Simulation summary

HSE06 hybrid DFT run on LiZn(CO3)(OH) (No. 31), vacancy on the oxygen sublattice (V_O), site 2a at 0 0.53 0.94 (remark: further charges may be stable) finished: transition level above valence band (+2/0) = 1.94 eV, transition level below conduction band (+2/0) = 3.98 eV